Simulation summary

At the PET-MAD-S 1.6 (machine-learned potential) level, delta-SnAu (P6_3/mmc) shows a conventional cell volume of 91.89 Å³ and a number of atoms in the cell of 4.
At the DFT (r2SCAN) level, AlZn2AgSr (Imm2) shows a conventional cell volume (10 atoms) of 211.0 Å³ and a volume per atom of 21.10 Å³.
According to hybrid DFT (HSE06), SnIn2ZnN4 (I-42m) has a conventional cell volume of 231.5 Å³ and a number of formula units Z of 2.
At the MACE-MPA-0 (machine-learned potential) level, L10 IrMn (P4/mmm) shows a conventional cell volume (Z = 1) of 27.30 Å³.